Simulation summary

Q: What does r2SCAN+U give for BiCu₄O₁₂TlW₂ (P2₁2₁2₁)?
A: The volume of the conventional unit cell (Z = 4) is 1105 Å³.

Task: estimate the GGA-PBEsol result for the Au-Ag-In compound Au₃Ag₂In₄ (P3m1).
Answer: volume of the conventional unit cell 198.9 Å³ and number of atoms in the cell 9

Task: estimate the MACE-MPA-0 (machine-learned potential) result for CuAlO2 (I-42d).
Answer: volume of the conventional unit cell (Z = 4) 181.4 Å³

Q: What does MACE-MPA-0 (machine-learned potential) give for Al5GaAs6 (P31m)?
A: The volume of the conventional unit cell (Z = 1) is 282.7 Å³.

Task: estimate the GGA-PBEsol result for Y4AgAl3 (I4/mmm).
Answer: volume of the conventional unit cell (Z = 2) 367.7 Å³

Q: What does EAM (force field) give for MoCuAl4 (I4/mmm)?
A: The volume of the conventional unit cell (Z = 2) is 240.2 Å³.

Task: estimate the r2SCAN+rVV10 result for beryllium hafnium telluride (BeHfTe) (P3̄m1).
Answer: volume of the conventional unit cell (Z = 2) 122.9 Å³ and volume per atom 20.49 Å³

Q: What does GGA-PBE give for dysprosium iron cobalt carbide (Dy₂Fe₁₁Co₆C₃) (R3̄m)?
A: The volume of the conventional unit cell (hexagonal axes, Z = 3) is 788.0 Å³ and the volume per atom is 11.94 Å³.

Q: What does r2SCAN+D3(BJ) give for ilmenite-type MgGeO3 (R-3)?
A: The volume of the conventional unit cell (hexagonal axes) is 288.0 Å³ and the number of atoms in the cell is 30.

Q: What does GGA-PBEsol give for GeNi₂Pt₂Si₃ (Pm)?
A: The volume of the conventional unit cell is 110.2 Å³ and the number of formula units Z is 1.

Q: What does PET-OMAD-S (machine-learned potential) give for aluminum indium gallium phosphide (Al₂InGa₂P₅) (Imm2)?
A: The volume of the conventional unit cell is 424.8 Å³ and the number of formula units Z is 2.

Task: estimate the r²SCAN result for BaO₆PaSrY (R3).
Answer: volume of the conventional unit cell (hexagonal axes, 30 atoms) 489.9 Å³ and volume per atom 16.33 Å³

Q: What does GGA-PBEsol give for BaCa3Al8 (P3m1)?
A: The volume of the conventional unit cell is 263.1 Å³ and the number of formula units Z is 1.

Q: What does r²SCAN give for CaAs2Se4 (Pc)?
A: The volume of the conventional unit cell (42 atoms) is 1152 Å³.

Task: estimate the GGA-PBE result for zirconium germanate (ZrGeO₄) (I4₁/a).
Answer: volume of the conventional unit cell 258.1 Å³ and number of atoms in the cell 24

Task: estimate the r²SCAN result for strontium calcium titanium oxide (SrCaTi₂O₆) (I4̄2m).
Answer: volume of the conventional unit cell 232.3 Å³ and number of formula units Z 2

Task: estimate the r2SCAN+rVV10 result for Ba₆ClF₂N₃ (P3̄m1).
Answer: volume of the conventional unit cell (12 atoms) 288.1 Å³ and volume per atom 24.01 Å³

Task: estimate the PET-MAD-S 1.6+D3(BJ) (machine-learned potential) result for mercury zinc sulfide (Hg₂Zn₅S₇) (I4̄m2).
Answer: volume of the conventional unit cell 586.4 Å³, number of formula units Z 2 and volume per atom 20.94 Å³

Task: estimate the r²SCAN result for Mo3MnSn2C2 (P3m1).
Answer: volume of the conventional unit cell (8 atoms) 117.4 Å³

Task: estimate the PET-OMAD-S+D3(BJ) (machine-learned potential) result for magnesium cadmium sulfide (Mg₃Cd₅S₈) (Pm).
Answer: volume of the conventional unit cell (16 atoms) 371.2 Å³

Q: What does GGA-PBEsol give for the V-Sn compound V₇Sn (I4/mmm)?
A: The volume of the conventional unit cell is 222.3 Å³, the number of formula units Z is 2 and the volume per atom is 13.90 Å³.

Task: estimate the SevenNet-l3i5 (machine-learned potential) result for magnesium cadmium cobalt oxide (MgCdCo₂O₄) (R3m) (remark: not the ground state).
Answer: volume of the conventional unit cell (hexagonal axes, 24 atoms) 318.3 Å³ and volume per atom 13.26 Å³

Q: What does r2SCAN+rVV10 give for CsNaSi2 (I41/acd)?
A: The volume of the conventional unit cell (64 atoms) is 2305 Å³.

Q: What does r²SCAN give for BaLi4Y4 (I4/mmm)?
A: The volume of the conventional unit cell is 560.4 Å³ and the number of atoms in the cell is 18.